First-principles data

[r2SCAN+rVV10] SSeSn2 (P2_1/m, No. 11): cell volume V = 207.2 Å³, number of formula units Z = 2
[r2SCAN+U+rVV10] Br7CrIn (P-1, No. 2): unit cell volume (54 atoms) = 1568 Å³, volume per atom = 29.04 Å³